r²SCAN+rVV10 gives rhombohedral RaPH in R3m an energy above the hull (EAH) of 0.0 meV/atom, a cohesive energy of 3.34 eV/atom, a density of 5.35 g/cc and a ΔH_f (incl. SOC) of -0.825 eV/atom.
r²SCAN+D3(BJ)-ATM predicts that MgScGe2 in P4/mmm (remark: doubtful) has a Fermi velocity averaged over the Fermi surface of 7.059 10⁵ m/s.